Simulation summary

With r²SCAN+rVV10, we obtain for CaGeTe2 [Pm] a mean electron effective mass of 0.29 electron masses.
With r²SCAN+rVV10, we obtain for HfCs2Se3 [Cmcm] a mean electron effective mass of 0.63 electron masses.
With r²SCAN+rVV10, we obtain for Sr4SbPO [I4mm] a mean electron effective mass of 0.30 electron masses.
With r²SCAN, we obtain for Na2HgS2 [Pbca] a mean electron effective mass of 0.71 electron masses.